We ran r²SCAN on La₂Ir₃Al₉ (space group No. 63) and found that its V/N is 17.4 A^3/atom.
We ran r2SCAN+U+rVV10 on NiClF₂ (space group No. 166) and found that its V/N is 16.4 A^3/atom.
We ran HSE06 on BaYSe₂F (space group No. 123) and found that its calculated electronic band gap is 2.37 eV.
When SrZnAsCl (space group No. 166) is calculated with r2SCAN+rVV10 shifted to the HSE06 gap, the calculated offset of the absorption onset above the band gap is 0.77 eV, the direct-transition absorption onset at α = 10 × 10⁴ cm⁻¹ is 2.55 eV, the coefficient of direct absorption for 589 nm light is 0.47 per μm and the η_max of an ideal 0.5 μm thick solar cell (direct transitions only) is 12.8 %.
When SrSnO₃ (space group No. 11) is calculated with r²SCAN, the single-crystal elastic constant C46 is 1.2 GPa.
When LaRuSi (space group No. 129) is calculated with phonons alone in r2SCAN, at 300 K, the r2SCAN electron mean free path at 300 K, including any spin-orbit correction is 3.1 nm and the ρph(300 K) from r2SCAN with any SOC correction is 53.08 μΩ·cm.
When Fr₂Rb₅O₂Br₃ (space group No. 139) is calculated with r2SCAN+rVV10, the splitting of the top two valence bands is 0.00 eV.
We ran r2SCAN+rVV10 on Y₆AgTe₃Se₂ (space group No. 12) and found that its nearest-neighbour bond length d(Ag–Y) is 2.87 angstrom, its nearest-neighbour bond length d(Y–Se) is 2.90 angstrom and its nearest-neighbour bond length d(Y–Te) is 3.08 angstrom.